First-principles data

compound  space group  theory  volume of the unit cell [Å³]  number of formula units Z
Sr3ZrTi2O9  P4/mmm, #123  PET-OMAD-S (machine-learned potential)  188.8  1